Simulation summary

We ran mBEEF on a (101)-oriented slab of intermetallic TaIr (~11 Å slab cut parallel to {210} of the cubic parent structure, with Pd occupying the outermost Ir sites) and found that its average DOS within approximately ±0.2 eV of the Fermi level is 0.835 states/eV per atom.

When monoclinic copper chromium hafnium sulfide CuCrHfS4 [P21/m, no. 11] is calculated with DFT-r2SCAN, the mean Bader basin volume V_Bader of Cu is 14.0 Å3, the mean Bader basin volume V_Bader of Cr is 9.9 Å3, the mean Bader basin volume V_Bader of Hf is 12.0 Å3 and the mean Bader basin volume V_Bader of S is 25.0 Å3.

We ran DFT-r2SCAN on Y2Rh3PdIn2 [P3m1] and found that its ħω_p is 3.83 eV, its root-mean-square Fermi velocity is 4.46 ×10⁵ m/s, its resistivity–mean free path product (ρλ) is 16.3 ×10⁻¹⁶ Ω m², its smallest intraband plasma frequency is 3.09 eV, its Drude plasma energy (maximum over directions) is 4.15 eV and its ρ × λ (best axis) is 14.7 ×10⁻¹⁶ Ω m².

When tetragonal Mn2GeSe4 [I-4, no. 82] is calculated with r2SCAN+rVV10, the effective valence band density of states (300 K) is 1.1e+20 cm^-3, the energy separation to the next valence band of the same spin is 0.00 eV and the absolute energy difference between the majority- and minority-spin VBMs is 0.27 eV.

When Pm-3m RuAl (110) on Ia-3d Y3Al5O12 (110) is calculated with r2SCAN+rVV10, the shortest interatomic distance across the interface is 1.91 Å.

We ran DFT-r2SCAN on hexagonal intermetallic YCu2Sn [P63/mmc, no. 194] and found that its Y 4d orbital occupancy per atom is 2.3, its normalized first moment of the occupied Y 4d projected density of states about EF is -2.23 eV, its Cu 3d orbital occupancy per atom is 9.7, its normalized first moment of the occupied Cu 3d projected density of states about EF is -3.12 eV, its Sn 5s orbital occupancy per atom is 1.4 and its normalized first moment of the occupied Sn 5s projected density of states about EF is -7.81 eV.

When tetragonal CsRbH2Br4 [I422, no. 97] is calculated with DFT-r2SCAN, the CBM effective mass is 0.37 m_0.

When triclinic C8H7N9O8 [P-1, no. 2] is calculated with r2SCAN+rVV10, the CBM effective mass is 12.00 m_0.

We ran r2SCAN+U on monoclinic lanthanum cerium bromide LaCeBr5 [P21/m, no. 11] and found that its electric field gradient Vzz at La is 5.72 ×10²¹ V/m², its La quadrupolar asymmetry parameter ηQ is 0.81, its La quadrupolar coupling constant CQ (absolute value) is 28.5 MHz and its highest nuclear quadrupole resonance frequency of lanthanum is 5.67 MHz.

When Pd incorporated on the Be sublattice in zinc-blende BeS (1-in-27 replacement) is calculated with DFT-r2SCAN, the total spin moment per cell is 2 Bohr magnetons and the largest single-site spin moment (m_max) is 0.786 Bohr magnetons.

When Cu incorporated on the Pd sublattice in rhombohedral palladium gold tin antimonide Pd3AuSn2Sb6 [R-3, no. 148] (1-in-6 replacement) is calculated with HSEsol, the average DOS within approximately ±0.4 eV of the Fermi level is 0.365 states/eV per atom.

When rhombohedral lithium copper oxide LiCuO2 [R-3m, no. 166] is calculated with DFT-r2SCAN, the E_form is -1.26 eV/atom.

When monoclinic intermetallic LaIrGa2 [P21/m, no. 11] is calculated with DFT-r2SCAN, the distance between the nearest iridium and gallium atoms is 2.59 Å and the distance between the nearest lanthanum and iridium atoms is 2.96 Å.

When MgZn7Se8 [F-43m] is calculated with r2SCANh, the theoretical Eg^SOC is 2.43 eV, the theoretical density is 4.99 g/cm^3 and the E_hull (compound itself excluded from the hull) is 9 meV atom⁻¹.

We ran DFT-r2SCAN on a neutral Hf vacancy in HfTa5C6 [P-3m1] (48-atom cell) and found that its average outward breathing displacement of the defect's nearest neighbours is 0.062 Å and its greatest distance moved by any host atom is 0.082 Å.

When NaCeNiF6 [P-31c] is calculated with DFT-HSE06, the theoretical band gap is 4.40 eV.

When rhombohedral Sr4N2HCl [R-3m, no. 166] is calculated with DFT-r2SCAN (remark: without LO-TO splitting), the highest phonon wavenumber at q = 0 (without LO–TO splitting) is 776 cm^-1.

When monoclinic barium copper mercury fluoride BaCuHgF6 [C2, no. 5] is calculated with DFT-r2SCAN, the electron effective mass at 4° from [101] is 6.1 m_0.

When trigonal intermetallic La3Ag2In [P-3m1, no. 164] is calculated with DFT-r2SCAN, the partial DOS of La 5d states at EF per eV and La atom is 1.14, the partial DOS of La 4f states at EF per eV and La atom is 0.099, the partial DOS of Ag 4d states at EF per eV and Ag atom is 0.076, the partial DOS of In 5s states at EF per eV and In atom is 0.036 and the partial DOS of In 5p states at EF per eV and In atom is 0.41.

When orthorhombic intermetallic Cs2LiInBi2 [Ibam, no. 72] is calculated with r2SCAN+rVV10, the electric field gradient Vzz at Bi is -50.3 ×10²¹ V/m², the Bi quadrupolar asymmetry parameter ηQ is 0.17, the Bi quadrupolar coupling constant CQ (absolute value) is 513 MHz and the highest nuclear quadrupole resonance frequency of bismuth is 85.4 MHz.

When tetragonal intermetallic Mg2NiRh [P4/mmm, no. 123] is calculated with DFT-r2SCAN, the ħω_p is 5.21 eV, the root-mean-square Fermi velocity is 6.37 ×10⁵ m/s, the resistivity–mean free path product (ρλ) is 13.0 ×10⁻¹⁶ Ω m², the smallest intraband plasma frequency is 4.82 eV, the Drude plasma energy (maximum over directions) is 5.40 eV and the ρ × λ (best axis) is 11.8 ×10⁻¹⁶ Ω m².

When tetragonal intermetallic Sc16MnAl47 [I4/mmm, no. 139] is calculated with DFT-PBEsol, the modulus of elasticity in shear is 75 GPa and the elastic modulus is 177 GPa.

We ran r2SCAN-L on orthorhombic lead copper oxide PbCu2O3 [Cmmm, no. 65] and found that its average DOS within approximately ±0.2 eV of the Fermi level is 0.344 states/eV per atom.

We ran DFT-r2SCAN on MnPtCu2 [P4/mmm] and found that its electronic density of states at the Fermi level N(EF) is 0.21 per eV per atom.